Simulation summary

With HSE06, we obtain for GeSi$_3$C$_3$Sn [Cm, no. 8] ((010) plane strained biaxially by -0.5%) a computed smallest direct gap of 0.711 eV.
Calculations on Al$_5$P$_2$AsBi$_2$ [I$\bar{4}$m2, no. 119] with HSE06 yield a computed smallest direct gap of 0.920 eV.
Calculations on BSi$_2$P [I$\bar{4}$2d, no. 122] (under 8 GPa) with HSE06 yield a computed smallest direct gap of 0.818 eV.
Calculations on Rb2SeCl6 [Fm-3m] (on the lattice of Rb2SnCl6) with WC yield a computed smallest direct gap of 2.750 eV.
Calculations on BeMg3SeTeS2 [Cm] (-1.6% uniaxial strain along [010]) with HSE06 yield a computed smallest direct gap of 3.338 eV.
Calculations on ZnAl$_2$SnO$_6$ [P$\bar{3}$m1, no. 164] ((0001) plane strained biaxially by +2.4%) with HSE06+D3(BJ) yield a computed smallest direct gap of 0.357 eV.
Calculations on H$_4$Hg$_2$N$_2$BrCl [Pmm2, no. 25] ((001) plane strained biaxially by +2.4%) with LDA yield a computed smallest direct gap of 2.298 eV.
Calculations on Li$_2$MgCl$_4$ [Cmmm, no. 65] with HSE06 yield a computed smallest direct gap of 7.317 eV.